First-principles data

Task: estimate the r2SCAN+U result for CaFe2O6Sn (R3).
Answer: calculated Eg (nonpolar reference) 1.48 eV